Computed values

## Ag1 Na2 O4 Zr1 (C2/m)
r2SCAN results
volume of the conventional unit cell (16 atoms): 201.6 Å³

## Si2 Sn1 (Fm-3m)
PET-OMat-S (machine-learned potential) results
cell volume (Z = 4): 286.7 Å³
volume per atom: 23.89 Å³

## Ag2 Al1 Ba1 S4 (I-42m)
PET-MAD-S 1.6 (machine-learned potential) results
conventional cell volume (Z = 2): 366.7 Å³

## InYCu4 (F-43m)
rSCAN results
unit cell volume: 370.6 Å³
number of formula units Z: 4

## Lu2Pt5Si2 (P4/mmm)
PET-OMat-S (machine-learned potential) results
cell volume V (Z = 1): 152.2 Å³
volume per atom: 16.91 Å³

## Cs2 Hf1 Ho2 S6 (C2/m)
r2SCAN+rVV10 results
unit cell volume: 639.5 Å³
number of formula units Z: 2

## S1 Se1 Te2 Ti2 (Pm)
r2SCAN+D3(BJ) results
cell volume V: 143.6 Å³
number of formula units Z: 1

## Ca5 Mg1 (C2/m)
BEEF-vdW results
unit-cell volume (12 atoms): 472.9 Å³

## Ba1 Ni2 Si1 (P63/mmc)
SevenNet-l3i5 (machine-learned potential) results
unit cell volume (8 atoms): 161.1 Å³

## Ba2 Bi1 Ni4 Sn3 (P-4m2)
r2SCAN results
conventional cell volume: 226.1 Å³
number of atoms in the cell: 10

## Cl4 Cs2 Hg1 (P21/m)
r2SCAN+rVV10 results
cell volume V: 475.0 Å³
number of atoms in the cell: 14
volume per atom: 33.93 Å³

## SrZnSi2 (Cmcm)
r2SCAN+rVV10 results
conventional cell volume: 322.9 Å³
number of formula units Z: 4
volume per atom: 20.18 Å³

## BaTa2O6 (C2/m)
r2SCAN results
unit cell volume: 283.0 Å³
number of formula units Z: 2
volume per atom: 15.72 Å³

## Rb2NbSeBr3Cl2 (Fmm2)
PBEsol results
volume of the unit cell (36 atoms): 1094 Å³
volume per atom: 30.40 Å³

## B4 Be2 Ti5 (Immm)
r2SCAN results
unit cell volume: 239.6 Å³
number of atoms in the cell: 22
volume per atom: 10.89 Å³

## SrRu2GeAs (I4mm)
vdW-DF-cx results
conventional cell volume: 189.8 Å³
number of formula units Z: 2

## Ba1 In3 Zn1 (I4mm)
PBEsol results
cell volume (10 atoms): 264.6 Å³

## AuAg2Cu2In7 (P2)
r2SCAN results
unit cell volume (Z = 1): 246.5 Å³
volume per atom: 20.54 Å³

## Ag1 Sb2 Sn1 (Cmmm)
HISS results
unit cell volume (8 atoms): 207.8 Å³

## orthorhombic CuGeO3 (Pmma)
r2SCAN+D3(BJ) results
remark: not the ground state
cell volume (10 atoms): 117.4 Å³
volume per atom: 11.74 Å³

## N2 O1 Zr2 (I4/mmm)
LDA results
cell volume: 169.6 Å³
number of atoms in the cell: 10

## NbTi3O8 (P63mc)
PBEsol results
unit-cell volume: 277.3 Å³
number of formula units Z: 2
volume per atom: 11.55 Å³

## B1 Co1 Lu1 N1 (P4/nmm)
MACE-MPA-0 (machine-learned potential) results
unit cell volume (8 atoms): 84.43 Å³

## Zn2SnSe4 (I-42m)
ωB97X results
conventional cell volume (Z = 2): 368.0 Å³
volume per atom: 26.29 Å³